{"compound": "diamond cubic Si", "space_group": "Fd-3m", "method": "r2SCAN meta-GGA", "conventional cell volume (8 atoms) [Å³]": 161.4}
{"compound": "orthorhombic intermetallic Mo₂Pt₃Pd", "space_group": "Pmm2", "method": "PET-MAD-S 1.6 (machine-learned potential)", "conventional cell volume [Å³]": 90.43, "number of atoms in the cell": 6}
{"compound": "LaGa2", "space_group": "P6/mmm", "method": "DFT (PBEsol)", "conventional cell volume [Å³]": 69.27, "number of formula units Z": 1}
{"compound": "antiperovskite La₃InN", "method": "DFT (PBEsol)", "conventional cell volume [Å³]": 129.9, "number of atoms in the cell": 5}
{"compound": "tetragonal Zn₃Ti₂N₄ (zinc titanium nitride)", "space_group": "I4/mmm", "method": "r2SCAN meta-GGA", "conventional cell volume (Z = 2) [Å³]": 187.6}
{"compound": "rock-salt MgSe", "space_group": "Fm-3m", "method": "OFR2", "conventional cell volume [Å³]": 159.3, "number of atoms in the cell": 8, "volume per atom [Å³]": 19.92}
{"compound": "trigonal Cd₆SeS₂Te₃", "space_group": "P31m", "method": "DFT (PBEsol)", "conventional cell volume (12 atoms) [Å³]": 357.7}
{"compound": "hexagonal KZn₄SbO₇", "space_group": "P6₃mc", "method": "r2SCAN meta-GGA", "conventional cell volume (26 atoms) [Å³]": 324.5}
{"compound": "rhombohedral intermetallic Y₃Cu₈Zn", "space_group": "R3m", "method": "r2SCAN meta-GGA", "conventional cell volume (hexagonal axes, 36 atoms) [Å³]": 567.0}
{"compound": "SrCaMgTeO6", "space_group": "Cm", "method": "r²SCAN+D3(BJ)-ATM", "conventional cell volume [Å³]": 239.8, "number of formula units Z": 2, "volume per atom [Å³]": 11.99}
{"compound": "tetragonal FeRuVO₆ (iron ruthenium vanadium oxide)", "space_group": "P4₂nm", "method": "PBE+U", "conventional cell volume (18 atoms) [Å³]": 191.2}
{"compound": "cubic MnNi₂Si (manganese nickel silicide)", "space_group": "Fm-3m", "method": "optB86b-vdW", "conventional cell volume (Z = 4) [Å³]": 181.0}
{"compound": "BaCe2Se3", "space_group": "P-3m1", "method": "r²SCAN+rVV10", "conventional cell volume [Å³]": 177.7, "number of atoms in the cell": 6, "volume per atom [Å³]": 29.62}
{"compound": "orthorhombic tantala", "space_group": "Cmmm", "method": "r²SCAN+rVV10", "conventional cell volume (Z = 2) [Å³]": 193.2}
{"compound": "In3Al5O12", "space_group": "Ia-3d", "method": "HSE06 hybrid DFT", "conventional cell volume [Å³]": 1653, "number of formula units Z": 8}
{"compound": "tetragonal Sr₂Fe₂OS₂Cl₂", "space_group": "I4/mmm", "method": "HSE06 hybrid DFT", "conventional cell volume (18 atoms) [Å³]": 353.2, "volume per atom [Å³]": 19.62}